{"formula": "orthorhombic GdRbSe3Zn", "sg": "#63", "xc": "HSE06 hybrid DFT", "theoretical least direct gap [eV]": 3.03}
{"formula": "orthorhombic Bi3InO7", "sg": "#20", "xc": "r2SCAN meta-GGA", "remark": "has imaginary modes", "most imaginary phonon frequency [cm-1]": -469}
{"formula": "tetragonal CaSbSr", "sg": "#139", "xc": "r2SCAN meta-GGA", "Frohlich binding (hole) [meV]": 20, "Frohlich binding (electron) [meV]": 9}
{"formula": "orthorhombic PrSi", "sg": "#62", "xc": "r2SCAN meta-GGA", "states at the Fermi level per eV per atom of its element (Pr 5d)": 0.99, "states at the Fermi level per eV per atom of its element (Si 3p)": 0.20}